Computed values

| Formula | Space group | Method | Layer net moment [μB per formula unit] | Layer thickness between outermost nuclei [Å] | Layer spacing in the crystal [Å] | Shortest contact between layers [Å] |
|---|---|---|---|---|---|---|
| V3Te4Se2 | C2/m | r²SCAN+rVV10 | 4.6 | 3.61 | 6.19 | 3.56 |